Calculated properties

Formula, Symmetry, Case, Functional, Remark, Result
TaS2/ZnO(000-1) Schottky contact, -, -, r²SCAN with HSE06 band edges, this method failed its lab check, n-type Schottky barrier 0.71 eV; p-type Schottky barrier 1.79 eV
C13H18N2O5, "P2_1, No. 4", -, r²SCAN+rVV10, -, "conduction-band density-of-states effective mass 9.1 m_e; Nc at 300 K 6.9e+20 cm^-3; energy separation between the two lowest conduction bands 0.00 eV; m*_DOS,h 20 m_e; effective density of states for holes at T = 300 K 2.3e+21 cm^-3; energy separation between the two highest valence bands 0.00 eV"
Hf2Si3, "Pmma, No. 51", -, r2SCAN, -, ΔEf -0.47 eV per atom
SrCoCmSbO6, "Cm, No. 8", -, r²SCAN+U, -, energy above the ground-state hull 8 meV atom⁻¹; calculated density 8.03 g/cm³; total moment μ_tot 0.00 μB per formula unit; heat of formation with spin-orbit effects included -2.473 eV per atom
LiMnO4·3H2O, P63mc, electrons, HSE06 with spin–orbit coupling, "The electrons are so heavy that they may hop rather than move in bands, which the calculation assumes", thermopower at 600 K for a doping level of 1e+18 cm⁻³ -896 μV K⁻¹; thermopower at 600 K for a doping level of 1e+19 cm⁻³ -697 μV K⁻¹; thermopower at 600 K for a doping level of 1e+20 cm⁻³ -499 μV K⁻¹; thermopower at 600 K for a doping level of 1e+21 cm⁻³ -300 μV K⁻¹
Ge2Mg2Ni3, "Pmma, No. 51", -, r2SCAN, -, Ni-3d N(EF) per eV per Ni atom 0.51; Ge-4s N(EF) per eV per Ge atom 0.033; Ge-4p N(EF) per eV per Ge atom 0.44
ZrMo2O8, C2/m, "interstitial O, in the growth that favours it most", r²SCAN+rVV10 with HSE06 band edges, -, "defect formation energy ΔHD,q (q = 0, EF = EV) 2.37 eV; defect formation energy ΔHD,q (q = -1, EF = EV) 5.72 eV"
C8H6I2N2, "Pca2_1, No. 29", -, rVV10, -, ΔEf -0.07 eV per atom